First-principles data

| Crystal | Symmetry | Functional | Result |
|---|---|---|---|
| Rb3PmHo2Se6 | C2/m, monoclinic | r²SCAN+rVV10 | electron density-of-states effective mass 1.3 mₑ; CB effective density of states at 300 K 3.8e+19 cm^-3; CB1–CB2 separation 0.34 eV; effective hole mass 0.73 mₑ; hole DOS effective mass 1.4 mₑ; Nv at 300 K 4.2e+19 cm^-3 |
| Ba4Mn3ThO12 | R-3m, rhombohedral | r²SCAN+U | electron density-of-states effective mass 15 mₑ; CB effective density of states at 300 K 1.5e+21 cm^-3; energy offset of the next same-spin conduction band 0.00 eV; effective hole mass 2.8 mₑ; hole DOS effective mass 2.4 mₑ; Nv at 300 K 9.3e+19 cm^-3 |
| Gd2MoO6 | C2/c, monoclinic | r2SCAN | electron density-of-states effective mass 11 mₑ; CB effective density of states at 300 K 9.2e+20 cm^-3; energy offset of the next same-spin conduction band 0.01 eV; effective hole mass 2.8 mₑ; hole DOS effective mass 6.4 mₑ; Nv at 300 K 4.1e+20 cm^-3 |
| FrCuUTe3 | Cmcm, orthorhombic | r²SCAN+rVV10 | electron density-of-states effective mass 3.6 mₑ; CB effective density of states at 300 K 1.7e+20 cm^-3; energy offset of the next same-spin conduction band 0.12 eV; effective hole mass 3.2 mₑ; hole DOS effective mass 5.0 mₑ; Nv at 300 K 2.8e+20 cm^-3 |
| Cs3TlF6 | I4/mmm, tetragonal | r2SCAN | electron density-of-states effective mass 0.67 mₑ; CB effective density of states at 300 K 1.4e+19 cm^-3; CB1–CB2 separation 2.62 eV; effective hole mass 1.6 mₑ; hole DOS effective mass 4.2 mₑ; Nv at 300 K 2.2e+20 cm^-3 |
| LiNpO2(PO4) | P-1, triclinic | r2SCAN | electron density-of-states effective mass 6.6 mₑ; CB effective density of states at 300 K 4.2e+20 cm^-3; energy offset of the next same-spin conduction band 0.06 eV; separation between Ec↑ and Ec↓ 0.35 eV; hole DOS effective mass 32 mₑ; Nv at 300 K 4.5e+21 cm^-3 |
| Sr2La2CoW2O12 | R-3m, rhombohedral | r²SCAN+U | electron density-of-states effective mass 1.0 mₑ; CB effective density of states at 300 K 2.5e+19 cm^-3; energy offset of the next same-spin conduction band 0.21 eV; separation between Ec↑ and Ec↓ 0.18 eV; effective hole mass 3.6 mₑ; hole DOS effective mass 6.3 mₑ |
| K2CoCl4F2 | C2/m, monoclinic | r²SCAN+U | electron density-of-states effective mass 4.9 mₑ; CB effective density of states at 300 K 2.7e+20 cm^-3; energy offset of the next same-spin conduction band 0.37 eV; effective hole mass 1.5 mₑ; hole DOS effective mass 2.6 mₑ; Nv at 300 K 1e+20 cm^-3 |
| KTlS4 | P1, triclinic | r²SCAN+rVV10 | electron density-of-states effective mass 0.29 mₑ; CB effective density of states at 300 K 3.9e+18 cm^-3; CB1–CB2 separation 0.68 eV; effective hole mass 0.56 mₑ; hole DOS effective mass 0.62 mₑ; Nv at 300 K 1.2e+19 cm^-3 |
| Y3ONTe2 | Pnma, orthorhombic | r2SCAN | electron density-of-states effective mass 3.4 mₑ; CB effective density of states at 300 K 1.6e+20 cm^-3; CB1–CB2 separation 0.00 eV; effective hole mass 0.46 mₑ; hole DOS effective mass 1.9 mₑ; Nv at 300 K 6.5e+19 cm^-3 |
| NaAg2GeF8 | P2/m, monoclinic | r²SCAN+rVV10 | electron density-of-states effective mass 25 mₑ; CB effective density of states at 300 K 3.2e+21 cm^-3; energy offset of the next same-spin conduction band 2.29 eV; hole DOS effective mass 26 mₑ; Nv at 300 K 3.4e+21 cm^-3; energy separation to the next valence band of the same spin 0.25 eV |
| C6H12Ga4O18P6 | P-1 | r²SCAN+rVV10 | electron density-of-states effective mass 0.83 mₑ; CB effective density of states at 300 K 1.9e+19 cm^-3; CB1–CB2 separation 0.41 eV; effective hole mass 9.2 mₑ; hole DOS effective mass 7.0 mₑ; Nv at 300 K 4.6e+20 cm^-3 |
| Cs2TlWCl6 | Fm-3m | r²SCAN+U+rVV10 | electron density-of-states effective mass 5.5 mₑ; CB effective density of states at 300 K 3.2e+20 cm^-3; energy offset of the next same-spin conduction band 0.00 eV; effective hole mass 10 mₑ; hole DOS effective mass 13 mₑ; Nv at 300 K 1.2e+21 cm^-3 |
| CsLuNb6Cl18 | P-31c, trigonal | r2SCAN | electron density-of-states effective mass 13 mₑ; CB effective density of states at 300 K 1.2e+21 cm^-3; CB1–CB2 separation 0.00 eV; effective hole mass 3.0 mₑ; hole DOS effective mass 5.4 mₑ; Nv at 300 K 3.1e+20 cm^-3 |
| Cs4SrPu3O12 | Im-3m | r2SCAN | electron density-of-states effective mass 9.6 mₑ; CB effective density of states at 300 K 7.4e+20 cm^-3; energy offset of the next same-spin conduction band 0.00 eV; separation between Ec↑ and Ec↓ 1.20 eV; effective hole mass 1.4 mₑ; hole DOS effective mass 1.3 mₑ |
| K2TlScBr6 | R3, rhombohedral | r²SCAN+rVV10 | electron density-of-states effective mass 5.0 mₑ; CB effective density of states at 300 K 2.8e+20 cm^-3; CB1–CB2 separation 0.03 eV; effective hole mass 2.3 mₑ; hole DOS effective mass 3.5 mₑ; Nv at 300 K 1.7e+20 cm^-3 |
| Ca2AuP | Fm-3m, cubic | r2SCAN | electron density-of-states effective mass 1.6 mₑ; CB effective density of states at 300 K 4.9e+19 cm^-3; CB1–CB2 separation 1.05 eV; effective hole mass 0.13 mₑ; hole DOS effective mass 0.51 mₑ; Nv at 300 K 9.1e+18 cm^-3 |
| Ba3LaYS6 | R-3c, rhombohedral | r²SCAN+rVV10 | electron density-of-states effective mass 5.3 mₑ; CB effective density of states at 300 K 3e+20 cm^-3; CB1–CB2 separation 0.27 eV; effective hole mass 3.0 mₑ; hole DOS effective mass 5.7 mₑ; Nv at 300 K 3.4e+20 cm^-3 |
| Cs2MnSnO4 | I-4, tetragonal | r²SCAN+U | electron density-of-states effective mass 0.41 mₑ; CB effective density of states at 300 K 6.5e+18 cm^-3; energy offset of the next same-spin conduction band 1.35 eV; effective hole mass 5.9 mₑ; hole DOS effective mass 6.2 mₑ; Nv at 300 K 3.9e+20 cm^-3 |
| Cs2Ba2US6 | C2/m, monoclinic | r²SCAN+rVV10 | electron density-of-states effective mass 29 mₑ; CB effective density of states at 300 K 4e+21 cm^-3; CB1–CB2 separation 0.32 eV; effective hole mass 2.1 mₑ; hole DOS effective mass 4.1 mₑ; Nv at 300 K 2.1e+20 cm^-3 |
| K3YBi2Se6 | C2/m | r²SCAN+rVV10 | electron density-of-states effective mass 0.89 mₑ; CB effective density of states at 300 K 2.1e+19 cm^-3; CB1–CB2 separation 0.85 eV; effective hole mass 0.89 mₑ; hole DOS effective mass 5.7 mₑ; Nv at 300 K 3.4e+20 cm^-3 |
| TlSrInCl6 | P-31c, trigonal | r²SCAN+rVV10 | electron density-of-states effective mass 3.5 mₑ; CB effective density of states at 300 K 1.6e+20 cm^-3; CB1–CB2 separation 0.01 eV; effective hole mass 1.3 mₑ; hole DOS effective mass 1.8 mₑ; Nv at 300 K 5.9e+19 cm^-3 |
| K2OsO2Br4 | I4/mmm | r²SCAN+rVV10 | electron density-of-states effective mass 2.2 mₑ; CB effective density of states at 300 K 8.1e+19 cm^-3; CB1–CB2 separation 0.13 eV; effective hole mass 2.1 mₑ; hole DOS effective mass 5.7 mₑ; Nv at 300 K 3.4e+20 cm^-3 |
| FeIBr | P-1, triclinic | r²SCAN+U+rVV10 | electron density-of-states effective mass 17 mₑ; CB effective density of states at 300 K 1.7e+21 cm^-3; energy offset of the next same-spin conduction band 0.00 eV; effective hole mass 1.3 mₑ; hole DOS effective mass 3.6 mₑ; Nv at 300 K 1.7e+20 cm^-3 |